Computed values

## Sr3In2P4 (010) (space group Pnnm, #58), Sr termination above P
r2SCAN+rVV10 results
surface relaxation Δz of the outer Sr atoms (relative to the slab center, outward positive): -0.22 Å

## Eu(ClO4)3 (10-10) (space group P6_3/m, #176), half a layer of O termination above half a layer of O and Cl
r2SCAN meta-GGA results
surface relaxation Δz of the outer O atoms (relative to the slab center, outward positive): 0.06 Å

## Na3HoCl6 (10-1) (space group P2_1/c, #14), Cl termination above Cl
r2SCAN+rVV10 results
surface relaxation Δz of the outer Cl atoms (relative to the slab center, outward positive): -0.09 Å

## La6Bi2Sb3Se (space group C2/m), (001) surface, ending in half a plane of Se over La
r2SCAN+rVV10 results
surface relaxation Δz of the outer Se atoms (relative to the slab center, outward positive): -0.37 Å

## BaSrAuGe2Si (space group Fmmm), (010) surface, ending in half a plane of BaSr over AuGe2Si
r2SCAN meta-GGA results
surface relaxation Δz of the outer Ba atoms (relative to the slab center, outward positive): -0.19 Å
surface relaxation Δz of the outer Sr atoms (relative to the slab center, outward positive): -0.51 Å

## InTeI (20-1) (space group P2_1/c, #14), I termination above Te and In
r2SCAN+rVV10 results
surface relaxation Δz of the outer I atoms (relative to the slab center, outward positive): -0.09 Å

## orthorhombic MnAl6 (110), Al termination above 2 Al
r2SCAN meta-GGA results
surface relaxation Δz of the outer Al atoms (relative to the slab center, outward positive): -0.25 Å

## CsNH2SO3 (001) (space group P2_1/c, #14), half a layer of H termination above HO
r2SCAN meta-GGA results
surface relaxation Δz of the outer H atoms (relative to the slab center, outward positive): 0.04 Å